Simulation summary

YCu3Ti4O12 (Im-3) by DFT-r2SCAN => bulk modulus 230 GPa